Simulation summary

Ti4MoWC4 (titanium molybdenum tungsten carbide) (Pm, #6), -1.5% (001) biaxial strain by PET-MAD-S 1.6 (machine-learned potential) (remark: without LO-TO splitting) => highest optical phonon frequency at Γ 687 cm⁻¹
KSiF6 (R-3m, #166) by r2SCAN => Curie point 64 K, magnetic ordering temperature in the mean-field approximation 184 K, Weiss temperature θW 184 K, spin-wave bandwidth 910 meV